Task: estimate the LAK result for hexagonal WNb3Se8 in #187 (remark: doubtful: it includes the strain energy of another functional's geometry).
Answer: energy of formation -0.78 eV/atom

Task: estimate the HSE06 + SOC result for holes in TiP-type HfAs in P63/mmc.
Answer: Seebeck coefficient at 900 K (doping 1e+18 per cm³) -29 μV/K, Seebeck coefficient at 900 K (doping 1e+19 per cm³) -29 μV/K, Seebeck coefficient at 900 K (doping 1e+20 per cm³) -27 μV/K and Seebeck coefficient at 900 K (doping 1e+21 per cm³) 1 μV/K